Computed values

GGA-PBEsol run on GeSn2Si3N8 in Pm finished: cell volume = 176.6 Å³, number of formula units Z = 1
r²SCAN run on Pb3Ho2Sn3S12 in Pmc21 finished: unit cell volume = 922.0 Å³, number of atoms in the cell = 40
PET-OMat-S (machine-learned potential) run on WMoIrCu in Pmm2 finished: volume of the conventional unit cell = 58.25 Å³, number of formula units Z = 1
GGA-PBE run on Sr2TiSnO6 in I4/m finished: unit-cell volume = 258.7 Å³, number of atoms in the cell = 20
r²SCAN run on Hf3NbO8 in Amm2 finished: conventional cell volume (24 atoms) = 260.6 Å³, volume per atom = 10.86 Å³
r²SCAN run on Sc2VO4(PO4) in I-4m2 finished: unit cell volume = 266.9 Å³, number of formula units Z = 2, volume per atom = 11.12 Å³
PET-OMat-S+D3(BJ) (machine-learned potential) run on MgZnHg4Se6 in Cm finished: volume of the unit cell = 662.4 Å³, number of atoms in the cell = 24
r²SCAN run on La5DyAl2 in P21/m finished: unit cell volume (16 atoms) = 486.1 Å³
DFT-LDA run on 4H-carborundum finished: unit cell volume (8 atoms) = 80.93 Å³
r²SCAN run on TiCrAl6 in P4/mmm (remark: doubtful) finished: cell volume = 121.2 Å³, number of formula units Z = 1, volume per atom = 15.14 Å³
PET-MAD-S 1.6+D3(BJ) (machine-learned potential) run on Ba6TiO8 in Fm-3m finished: cell volume V = 1195 Å³, number of atoms in the cell = 60
GGA-PBEsol run on InGa3Al4As8 in R3m finished: cell volume V (hexagonal axes) = 1123 Å³, number of atoms in the cell = 48
MACE-MPA-0 (machine-learned potential) run on In4AlAs3Sb2 in R3m finished: volume of the unit cell (hexagonal axes) = 925.9 Å³, number of formula units Z = 3
r²SCAN run on V2Os7C in P-3m1 finished: unit cell volume (Z = 2) = 258.6 Å³
optPBE-vdW run on Hf2Zr2Se5Te3 in Pm finished: cell volume V = 345.1 Å³, number of formula units Z = 1, volume per atom = 28.76 Å³
r²SCAN run on CaRu4O8 in I4/m finished: conventional cell volume = 273.3 Å³, number of atoms in the cell = 26